Simulation summary

When B4N3P in Amm2 is calculated with vdW-DF2, the unit cell volume is 122.6 Å³, the number of atoms in the cell is 16 and the volume per atom is 7.660 Å³.